crystal & symmetry & case & theory & remark & result \\
\hline
CoCaF₄ & I4/mcm & - & r2SCAN+U & - & volume per atom 12.3 Å^3/atom \\
Cr₂Cs₃Br₉ & P6₃/mmc & (101̄0) slab, outermost layer half a layer of Cs, subsurface Br & r2SCAN+U+rVV10 & - & isotropic surface stress f (tensile positive) 0.0 N/m \\
A15 vanadium-gallium & Pm3̄n & constrained to the V₃Al lattice & r²SCAN & doubtful & highest spin magnetic moment among all atomic sites 0.441 μ_B \\
UBaRb₂Se₄ & P2/m & - & r2SCAN+rVV10 shifted to the HSE06 gap & - & index of refraction at 589 nm for light polarized 32° from the c-axis 2.08; 589 nm refractive index along an indicatrix axis inclined at 14° to a 2.26; real part of the refractive index for E ∥ b at 589 nm 2.26 \\